Formula & Space group & System & experiment & Theory & Remark & Result \\
\hline
defect chalcopyrite cadmium indium telluride & - & n-type conduction & - & HSE06 with spin–orbit coupling & - & highest power factor normalised by the relaxation time at 300 K 7.2 ×10¹⁰ W/(m K² s); highest power factor normalised by the relaxation time at 600 K 25 ×10¹⁰ W/(m K² s); highest power factor normalised by the relaxation time at 900 K 47 ×10¹⁰ W/(m K² s) \\
YVS$_3$ & Pnma, No. 62 & - & - & DFT-r2SCAN & - & shear modulus μ 42.6 GPa; elastic modulus (E) 110 GPa; transverse contraction ratio 0.30; density ρ 4.07 g/cc; bulk modulus 88.5 GPa; A$_U$ 0.37 \\
La$_3$CuO$_4$N & C2/m, No. 12 & - & - & DFT-r2SCAN & - & magnetic moment per atom 0.0 μ_B/atom \\
paramelaconite (Cu$_4$O$_3$) & - & substitutional germanium impurity at the copper site (4-fold site), 1 of 16 replaced & - & DFT-r2SCAN & - & substitutional energy -0.3 eV \\
(11$\bar{2}$0)-oriented HoCuPb surface & P6$_3$mc, No. 186 & 4.6 Å slab & - & DFT-PBEsol & - & mean distance to the closest neighbouring atom 2.737 angstrom; extent of the slab's atomic coordinates along the surface normal 2.904 angstrom; min. internuclear distance 2.696 angstrom \\
rutile magnesium difluoride & - & (110) plane strained biaxially by +1% & unstrained MgF2 (P42/mnm): refractive index 1.378 (at 1000 nm, Kodak Irtran 1) & G0W0+BSE & - & binding energy of the lowest zero-momentum exciton 1.651 eV; energy of the lowest optically active exciton 9.969 eV; BSE refractive index at 589 nm 1.381 \\
SrPt$_6$Ga$_4$ & P$\bar{6}$m2, No. 187 & substitutional lead impurity at the gallium site (9-fold site), 1 of 12 replaced & - & vdW-DF-cx & - & DOS within ~0.4 eV of E$_F$ 0.379 states/eV per atom \\
P2$_1$/m MoTe$_2$(001)/R$\bar{3}$m CaGa$_2$As$_2$(11$\bar{2}$0) & - & - & - & r2SCAN+rVV10 & this method failed a lab check: work of separation & work of separation (WoS) 0.448 J/m2 \\
Y$_2$Te$_2$Se & P$\bar{3}$m1, No. 164 & - & - & r2SCAN+rVV10 & - & r2SCAN phonon thermal conductivity in the a direction at 300 K from Boltzmann transport theory 3.66 W/m·K; κ$_{lat}$,b (300 K, BTE, r2SCAN) 3.66 W/m·K; lattice thermal conductivity along the c axis at 300 K (BTE, r2SCAN) 0.69 W/m·K; Λ at κ$_{cum}$/κ$_L$ = 0.5 (r2SCAN phonon BTE, 300 K) 31.2 nm; κ$_L$ (avg., isotopically pure, 300 K, r2SCAN-BTE) 2.70 W/m·K; relative weight of four-phonon processes in the scattering of heat-conducting phonons at 300 K (r2SCAN Boltzmann transport) 7.0 % \\
La$_5$Mg$_4$In$_4$ & I4/m, No. 87 & - & - & DFT-r2SCAN & - & log-log slope of magnetic moment versus volume 1.12; bulk modulus 44.1 GPa \\
NbCo$_4$Ni & F$\bar{4}$3m, No. 216 & - & - & DFT-r2SCAN & - & plasma frequency ω$_p$ 3.63 eV; r.m.s. Fermi speed 2.28 ×10⁵ m/s; product of resistivity and mean free path 9.82 ×10⁻¹⁶ Ω m²; degree of spin polarization of the current 23 % \\
orthorhombic germanium(II) sulfide & - & - & - & HSE06 with spin–orbit coupling & - & undoped a-axis Seebeck coefficient at 900 K -414 uV/K; b-axis Seebeck coefficient α$_b$ (undoped, T = 900 K) -282 uV/K; intrinsic Seebeck coefficient along the c axis at 900 K -595 uV/K \\